DFT results

Within PBEsol+DMFT, a (001)-oriented PrNiGe2 surface (Cmcm) (4.2 Å thick) is found to have a Sommerfeld coefficient γ of 9.096 mJ/(mol K²).